First-principles data

Co2PBr in P-6m2
functional: PET-OMat-S (machine-learned potential)
cell volume (Z = 1): 57.65 Å³
volume per atom: 14.41 Å³

UMoN4 in P4/mmm
functional: PBEsol
cell volume (6 atoms): 64.20 Å³

TeSe2 in P41212
functional: PET-MAD-S 1.6 (machine-learned potential)
cell volume (Z = 4): 372.9 Å³

Ba9H4F14 in I4mm
functional: r2SCAN
cell volume: 1082 Å³
number of atoms in the cell: 54

La2RuAlO6 in C2/m
functional: MACE-MPA-0 (machine-learned potential)
cell volume (Z = 2): 239.9 Å³

Hf2TiN in Immm
functional: r2SCAN
cell volume: 129.8 Å³
number of atoms in the cell: 8

ReNi2 in Cmcm
functional: r2SCAN-L
cell volume (Z = 4): 143.6 Å³

Na2MgCuH5 in Cmc21
functional: r2SCAN
cell volume: 410.8 Å³
number of atoms in the cell: 36

Pb4Zn2SeTe5 in Pm
functional: PBE
cell volume: 415.1 Å³
number of formula units Z: 1

Cu2CoS2 in I-4m2
functional: r2SCAN+rVV10
cell volume: 610.0 Å³
number of atoms in the cell: 40
volume per atom: 15.25 Å³

BaSr2OsO6(O2) in P2/m
functional: r2SCAN
cell volume (Z = 1): 165.7 Å³

Ca4RuN4 in P-1
functional: PET-OMat-S (machine-learned potential)
cell volume: 278.4 Å³
number of atoms in the cell: 18

Zr3HgO in Pm-3m
functional: PBEsol
cell volume (5 atoms): 86.70 Å³
volume per atom: 17.34 Å³

ZrRhPdCu in Pmmm
functional: TPSS
cell volume: 60.25 Å³
number of atoms in the cell: 4

NiGeO3 in R-3
functional: r2SCAN
cell volume (hexagonal axes): 288.4 Å³
number of formula units Z: 6
volume per atom: 9.612 Å³

Si5Ge2Sn3 in Imm2
functional: r2SCAN
cell volume: 494.0 Å³
number of atoms in the cell: 20
volume per atom: 24.70 Å³